Cd₂TeSe in #115; HSE06; calculated minimum direct band gap: 1.36 eV
VBaSe₃ in #36; HSE06; calculated minimum direct band gap: 0.25 eV
MoThNa₂O₆ in #33; HSE06; calculated minimum direct band gap: 4.43 eV
C₁₀H₈Cl₂N₂S₂Si in #2; HSE06; calculated minimum direct band gap: 3.51 eV; calculated E_gap with SO coupling: 3.45 eV